Calculations on BaGa2SiSe6 (P1) with at 0 K, r2SCAN yield a maximum rij^S of 5.28 pm/V, a largest clamped electro-optic figure of merit n³r/ε with ε along the field of 6.35 pm/V and a clamped n³r along the optimal direction of 77.5 pm/V. Calculations on KNaSb2Se2S2 (P1) with at 0 K, r2SCAN+rVV10 yield a maximum rij^S of 37.06 pm/V, a largest product of refractive index cubed and clamped Pockels coefficient of 1004.1 pm/V and a clamped (n³r/ε)_max with ε along the field of 61.77 pm/V.